Calculated properties

PdPtCuZn [F-43m] was studied in r2SCAN meta-GGA (remark: metallic, and in good metals electrons carry most of the heat), where its bulk/shear modulus ratio equals 2.97, its vl equals 4.56 km/s, its S-wave velocity VS equals 2.20 km/s, its average speed of sound equals 2.47 km/s, its Debye temperature (ΘD) equals 308 K and its minimal lattice thermal conductivity (k_min) equals 0.87 W/(m·K). Within r2SCAN meta-GGA, Sr4PdTi3O12 [P-1] is found to have a mean on-site force constant Φii of Sr of 103 N/m, a mean on-site force constant Φii of Pd of 583 N/m, a mean on-site force constant Φii of Ti of 306 N/m and a mean on-site force constant Φii of O of 182 N/m. TaNb₄Pb [Pmmn, orthorhombic] was studied in r2SCAN meta-GGA, where its atomic volume equals 20.8 Å3/atom. the AlBNP(112̄0) surface [P3m1, trigonal] (4.7 Å thick film) was studied in HSE06 hybrid DFT, where its ⟨dNN⟩ equals 1.678 Å, its distance between the top and bottom atomic planes of the slab equals 3.597 Å and its shortest interatomic distance equals 1.404 Å. Within r2SCAN meta-GGA, Sr2Pd3AlSn4 [P-4m2] is found to have a Pd 4d electron count per atom (filled states) of 9.4, a mean energy of the filled palladium 4d states measured from the Fermi level of -3.22 eV, an Al 3p electron count per atom (filled states) of 2.2, a mean energy of the filled aluminum 3p states measured from the Fermi level of -3.61 eV, a Sn 5s electron count per atom (filled states) of 1.4 and a mean energy of the filled tin 5s states measured from the Fermi level of -7.56 eV. Ni₃Zn [Pm3̄m, cubic] was studied in HSE06 hybrid DFT, where its minimum optical phonon frequency ω_min at the Γ point (imaginary modes negative) equals 182.1 cm⁻¹. Sr₂AgZn [Amm2, orthorhombic] was studied in r2SCAN meta-GGA, where its enthalpy of formation equals -0.24 eV/atom. the YPd₅Ga₂(114) surface [I4/mmm, tetragonal] was studied in r2SCAN meta-GGA, where its electron work function equals 4.42 eV.